DFT results

[r2SCAN meta-GGA] Tl2GaF8 [C2/m]: average net Bader charge per Tl atom = 1.76 e, average net Bader charge per Ga atom = 2.20 e, average net Bader charge per F atom = -0.72 e